First-principles data

ScHfC (space group Pmmn, orthorhombic)
functional: r2SCAN meta-GGA
N_3d(E_F) of Sc in states/(eV·Sc atom): 0.89
N_5d(E_F) of Hf in states/(eV·Hf atom): 0.74
N_2p(E_F) of C in states/(eV·C atom): 0.096

Ba₅LaPd₄ (space group C2/m, monoclinic)
functional: r2SCAN meta-GGA
N_5d(E_F) of Ba in states/(eV·Ba atom): 0.60
N_5d(E_F) of La in states/(eV·La atom): 0.58
N_4f(E_F) of La in states/(eV·La atom): 0.070
N_4d(E_F) of Pd in states/(eV·Pd atom): 0.035

NbV₂WMo₅ (space group Cmc2₁, orthorhombic)
functional: r2SCAN meta-GGA
N_4d(E_F) of Nb in states/(eV·Nb atom): 0.41
N_3d(E_F) of V in states/(eV·V atom): 0.65
N_5d(E_F) of W in states/(eV·W atom): 0.31
N_4d(E_F) of Mo in states/(eV·Mo atom): 0.38

Ni₂Ru (space group C2/m, monoclinic)
functional: r2SCAN meta-GGA
N_3d(E_F) of Ni in states/(eV·Ni atom): 1.04
N_4d(E_F) of Ru in states/(eV·Ru atom): 1.06

La₅Zn₂N₂ (space group Ima2, orthorhombic)
functional: r²SCAN+rVV10
N_5d(E_F) of La in states/(eV·La atom): 0.81
N_4f(E_F) of La in states/(eV·La atom): 0.064
N_3d(E_F) of Zn in states/(eV·Zn atom): 0.009
N_2p(E_F) of N in states/(eV·N atom): 0.069

NbNi₄Ga (space group C2/m, monoclinic)
functional: r2SCAN meta-GGA
N_4d(E_F) of Nb in states/(eV·Nb atom): 0.76
N_3d(E_F) of Ni in states/(eV·Ni atom): 0.59
N_4s(E_F) of Ga in states/(eV·Ga atom): 0.096
N_4p(E_F) of Ga in states/(eV·Ga atom): 0.22

SrCoGa₅ (space group P4/mmm, tetragonal)
functional: r2SCAN meta-GGA
N_4d(E_F) of Sr in states/(eV·Sr atom): 0.34
N_3d(E_F) of Co in states/(eV·Co atom): 0.66
N_4s(E_F) of Ga in states/(eV·Ga atom): 0.034
N_4p(E_F) of Ga in states/(eV·Ga atom): 0.22

Lu₂Au₂Sn (space group P4₂/mnm, tetragonal)
functional: r2SCAN meta-GGA
N_5d(E_F) of Lu in states/(eV·Lu atom): 0.35
N_4f(E_F) of Lu in states/(eV·Lu atom): 0.001
N_5d(E_F) of Au in states/(eV·Au atom): 0.034
N_5s(E_F) of Sn in states/(eV·Sn atom): 0.024
N_5p(E_F) of Sn in states/(eV·Sn atom): 0.22

YbCo₃P₂ (space group Pmmn, orthorhombic)
functional: r2SCAN meta-GGA
N_5d(E_F) of Yb in states/(eV·Yb atom): 0.28
N_4f(E_F) of Yb in states/(eV·Yb atom): 1.41
N_3d(E_F) of Co in states/(eV·Co atom): 0.55
N_3p(E_F) of P in states/(eV·P atom): 0.18

C14 NbMn₂
functional: r2SCAN meta-GGA
N_4d(E_F) of Nb in states/(eV·Nb atom): 1.04
N_3d(E_F) of Mn in states/(eV·Mn atom): 0.49

RbCr3F9 (space group P6/mmm)
functional: r²SCAN+U
N_3d(E_F) of Cr in states/(eV·Cr atom): 0.35
N_2p(E_F) of F in states/(eV·F atom): 0.016

Ba₂Au₃Zn₆ (space group P-62m, hexagonal)
functional: r2SCAN meta-GGA
N_5d(E_F) of Ba in states/(eV·Ba atom): 0.73
N_5d(E_F) of Au in states/(eV·Au atom): 0.055
N_3d(E_F) of Zn in states/(eV·Zn atom): 0.005

Sr3BO5 (space group I4/mcm)
functional: r2SCAN meta-GGA
N_4d(E_F) of Sr in states/(eV·Sr atom): 0.047
N_2p(E_F) of B in states/(eV·B atom): 0.002
N_2p(E_F) of O in states/(eV·O atom): 0.74

HfN (space group P63/mmc)
functional: r2SCAN meta-GGA
N_5d(E_F) of Hf in states/(eV·Hf atom): 0.15
N_2p(E_F) of N in states/(eV·N atom): 0.035

Sr₃Pd₃Cu₂ (space group Cmcm, orthorhombic)
functional: r2SCAN meta-GGA
N_4d(E_F) of Sr in states/(eV·Sr atom): 0.45
N_4d(E_F) of Pd in states/(eV·Pd atom): 0.15
N_3d(E_F) of Cu in states/(eV·Cu atom): 0.087

Zr2TiC2 (space group C2/m)
functional: r2SCAN meta-GGA
N_4d(E_F) of Zr in states/(eV·Zr atom): 0.40
N_3d(E_F) of Ti in states/(eV·Ti atom): 0.68
N_2p(E_F) of C in states/(eV·C atom): 0.083

SrRhGa₄ (space group Pmma, orthorhombic)
functional: r2SCAN meta-GGA
N_4d(E_F) of Sr in states/(eV·Sr atom): 0.21
N_4d(E_F) of Rh in states/(eV·Rh atom): 0.24
N_4s(E_F) of Ga in states/(eV·Ga atom): 0.031
N_4p(E_F) of Ga in states/(eV·Ga atom): 0.23

ZrTiAs₂ (space group P6₃mc, hexagonal)
functional: r2SCAN meta-GGA
N_4d(E_F) of Zr in states/(eV·Zr atom): 0.53
N_3d(E_F) of Ti in states/(eV·Ti atom): 0.95
N_4s(E_F) of As in states/(eV·As atom): 0.003
N_4p(E_F) of As in states/(eV·As atom): 0.042

Th₃Pt₄ (space group R-3, rhombohedral)
functional: r2SCAN meta-GGA
N_6d(E_F) of Th in states/(eV·Th atom): 0.75
N_5f(E_F) of Th in states/(eV·Th atom): 0.22
N_5d(E_F) of Pt in states/(eV·Pt atom): 0.12

Sr2AgIn3Al4 (space group P-4m2)
functional: r2SCAN meta-GGA
N_4d(E_F) of Sr in states/(eV·Sr atom): 0.27
N_4d(E_F) of Ag in states/(eV·Ag atom): 0.052
N_5s(E_F) of In in states/(eV·In atom): 0.016
N_5p(E_F) of In in states/(eV·In atom): 0.18
N_3p(E_F) of Al in states/(eV·Al atom): 0.22

Ag₂Zn₃Ga₂ (space group C2/m, monoclinic)
functional: r2SCAN meta-GGA
N_4d(E_F) of Ag in states/(eV·Ag atom): 0.060
N_3d(E_F) of Zn in states/(eV·Zn atom): 0.007
N_4s(E_F) of Ga in states/(eV·Ga atom): 0.096
N_4p(E_F) of Ga in states/(eV·Ga atom): 0.37

MgNiGe₃ (space group Cmmm, orthorhombic)
functional: r2SCAN meta-GGA
N_3d(E_F) of Ni in states/(eV·Ni atom): 0.33
N_4s(E_F) of Ge in states/(eV·Ge atom): 0.042
N_4p(E_F) of Ge in states/(eV·Ge atom): 0.24

Bi-2223 (Sr₂Ca₂Bi₂Cu₃O₁₀)
functional: r²SCAN+U
N_4d(E_F) of Sr in states/(eV·Sr atom): 0.009
N_3d(E_F) of Ca in states/(eV·Ca atom): 0.002
N_6s(E_F) of Bi in states/(eV·Bi atom): 0.004
N_6p(E_F) of Bi in states/(eV·Bi atom): 0.23
N_3d(E_F) of Cu in states/(eV·Cu atom): 0.12
N_2p(E_F) of O in states/(eV·O atom): 0.11

La₂SnSb₄ (space group P-4m2, tetragonal)
functional: r²SCAN+rVV10
N_5d(E_F) of La in states/(eV·La atom): 0.28
N_4f(E_F) of La in states/(eV·La atom): 0.072
N_5s(E_F) of Sn in states/(eV·Sn atom): 0.19
N_5p(E_F) of Sn in states/(eV·Sn atom): 0.14
N_5s(E_F) of Sb in states/(eV·Sb atom): 0.029
N_5p(E_F) of Sb in states/(eV·Sb atom): 0.23

Ba₂Zn₃AlGe₄ (space group P-4m2, tetragonal)
functional: r2SCAN meta-GGA
N_5d(E_F) of Ba in states/(eV·Ba atom): 0.12
N_3d(E_F) of Zn in states/(eV·Zn atom): 0.008
N_3p(E_F) of Al in states/(eV·Al atom): 0.082
N_4s(E_F) of Ge in states/(eV·Ge atom): 0.028
N_4p(E_F) of Ge in states/(eV·Ge atom): 0.22

MgAu₁₂Zn₆ (space group R-3, rhombohedral)
functional: r2SCAN meta-GGA
N_5d(E_F) of Au in states/(eV·Au atom): 0.075
N_3d(E_F) of Zn in states/(eV·Zn atom): 0.005

NiTeSe₃ (space group C2/m, monoclinic)
functional: r2SCAN meta-GGA
N_3d(E_F) of Ni in states/(eV·Ni atom): 0.68
N_5s(E_F) of Te in states/(eV·Te atom): 0.016
N_5p(E_F) of Te in states/(eV·Te atom): 0.42
N_4p(E_F) of Se in states/(eV·Se atom): 0.31

Hg3Te2S (space group Cmc21)
functional: r²SCAN+rVV10
N_5d(E_F) of Hg in states/(eV·Hg atom): 0.001
N_5s(E_F) of Te in states/(eV·Te atom): 0.00
N_5p(E_F) of Te in states/(eV·Te atom): 0.007
N_3p(E_F) of S in states/(eV·S atom): 0.005

Ni₇In₃ (space group C2/m, monoclinic)
functional: r2SCAN meta-GGA
N_3d(E_F) of Ni in states/(eV·Ni atom): 0.58
N_5s(E_F) of In in states/(eV·In atom): 0.041
N_5p(E_F) of In in states/(eV·In atom): 0.15

Sr2MnRh4Sn3 (space group P-4m2)
functional: r2SCAN meta-GGA
N_4d(E_F) of Sr in states/(eV·Sr atom): 0.34
N_3d(E_F) of Mn in states/(eV·Mn atom): 0.19
N_4d(E_F) of Rh in states/(eV·Rh atom): 0.39
N_5s(E_F) of Sn in states/(eV·Sn atom): 0.057
N_5p(E_F) of Sn in states/(eV·Sn atom): 0.41

CsRhUSe₃ (space group Cmcm, orthorhombic)
functional: r²SCAN+rVV10
N_4d(E_F) of Rh in states/(eV·Rh atom): 0.64
N_6d(E_F) of U in states/(eV·U atom): 0.074
N_5f(E_F) of U in states/(eV·U atom): 0.96
N_4p(E_F) of Se in states/(eV·Se atom): 0.087

Sc₃CuSn₃ (space group C2/m, monoclinic)
functional: r2SCAN meta-GGA
N_3d(E_F) of Sc in states/(eV·Sc atom): 0.95
N_3d(E_F) of Cu in states/(eV·Cu atom): 0.10
N_5s(E_F) of Sn in states/(eV·Sn atom): 0.014
N_5p(E_F) of Sn in states/(eV·Sn atom): 0.23